With r2SCAN, we obtain for Ca<sub>8</sub>Ga<sub>2</sub>Al (C2/m) a formation enthalpy of -0.3 eV per atom.

With r2SCAN+rVV10, we obtain for amorphous SiO2-CaO-Al2O3 (molar ratio 77.2:16.9:5.8) (remark: a learned potential made the glass; this method failed its lab check; its conductivities tend to be low) a k<sub>AF</sub> (T = 100 K) of 0.435 W/m-K, a k<sub>AF</sub> (T = 150 K) of 0.599 W/m-K, a k<sub>AF</sub> (T = 200 K) of 0.712 W/m-K, a k<sub>AF</sub> (T = 250 K) of 0.794 W/m-K, a k<sub>AF</sub> (T = 400 K) of 0.939 W/m-K and a k<sub>AF</sub> (T = 500 K) of 0.992 W/m-K.

With r2SCAN, we obtain for ZnAs (Cm) a rigidity modulus of 29.0 GPa, a Young's modulus (Y) of 75.6 GPa, a Poisson's ratio (μ) of 0.30, a density of 5.65 g/cc, a B of 62.3 GPa and a universal elastic anisotropy index of 3.1.

Calculations on Na<sub>2</sub>LiF<sub>3</sub> (Immm) with r2SCAN with spin–orbit coupling yield a spin-orbit splitting energy Δ<sub>0</sub> of the valence band of 0.059 eV, a spin splitting ΔE<sub>VB</sub> of 0.00 meV, a spin-splitting parameter α of the valence band of 0.00 eV Å, a CB spin splitting of 0.00 meV and a CB spin-splitting coefficient α of 0.00 eV Å.